Calculated properties

When SrTlO6I in P312 is calculated with r²SCAN-L, the ΔHf is -1.21 eV/atom. When BaTl2Te2 in R-3m, no. 166 is calculated with r2SCAN meta-GGA, the ΔHf is -1.06 eV/atom. When RuLa3ON4 in I4/mcm, no. 140 is calculated with r²SCAN+rVV10, the ΔHf is -1.52 eV/atom. We ran r2SCAN meta-GGA on PrCo8P5 in Pmmn and found that its ΔHf is -0.63 eV/atom. We ran r2SCAN meta-GGA on Sn3CoY2 in Cm, no. 8 and found that its ΔHf is -0.48 eV/atom. When In6Au2CuPd3 in R-3, no. 148 is calculated with OFR2, the ΔHf is -0.33 eV/atom. We ran B3LYP on Al18Au17S36Br in P-6m2, no. 187 and found that its ΔHf is -0.92 eV/atom. When AgPd2Sb2 in C2/m, no. 12 is calculated with r2SCAN meta-GGA, the ΔHf is -0.25 eV/atom.